a-(SiO2)0.75(Al2O3)0.25 was studied in r²SCAN (remark: a learned potential made the glass), where its form. energy equals -2.957 eV atom⁻¹. Within r²SCAN, HfNi2Ir [P4/mmm] is found to have a 400–700 nm absorption cross section per volume of a sphere in water in the small-particle limit of 7.2 μm²/μm³ and a 700–1350 nm absorption cross section per volume of a sphere in water in the small-particle limit of 3.6 μm²/μm³. Co3Ni [P63/mmc] (-1.6% uniaxial strain along [1-100]) was studied in GGA-PBEsol, where its volume equals 10 Å3/atom. rhombohedral ZnAg4Mg2Ba [R-3m] was studied in r²SCAN (remark: metallic, and in good metals electrons carry most of the heat), where its ratio of bulk modulus to shear modulus equals 4.05, its longitudinal acoustic velocity equals 3.16 km s⁻¹, its shear sound velocity equals 1.36 km s⁻¹, its average sound velocity equals 1.54 km s⁻¹, its characteristic Debye temperature Θ equals 162 K and its minimum lattice thermal conductivity equals 0.41 W/(m·K). The (010) facet of orthorhombic MgCaSrSbP [Cmc2_1] (top layer Sr, then P) was studied in r2SCAN+rVV10, where its E_CBM − E_SS (lowest unoccupied surface state) equals 0.20 eV and its direction-averaged surface stress (tensile positive) equals -0.9 N/m. tetragonal Sc4Ge2N [I4/mmm] was studied in r²SCAN, where its 400–700 nm absorption cross section per volume of a sphere in water in the small-particle limit equals 15 μm²/μm³ and its 700–1350 nm absorption cross section per volume of a sphere in water in the small-particle limit equals 5.9 μm²/μm³. Within r²SCAN, monoclinic Ni3YP2 [C2/m] is found to have an ω_p of 3.20 eV, an RMS Fermi velocity of 2.77 ×10⁵ m/s, a λ × ρ_0 of 15.0 ×10⁻¹⁶ Ω m², a smallest principal plasma frequency of 2.74 eV, a maximum Drude plasma frequency of 3.58 eV and a resistivity × MFP along the best axis of 13.1 ×10⁻¹⁶ Ω m². orthorhombic MnB2F8 [Pnma] was studied in r2SCAN+U, where its electron effective mass along the b axis equals 18 mₑ.